{"formula": "GeAsSe", "sg": "P-3m1", "xc": "r2SCAN with spin-orbit coupling", "band gap calculated with r2SCAN including spin-orbit coupling [eV]": 0.00, "topologically nontrivial band gap (r2SCAN) [eV]": 0.00}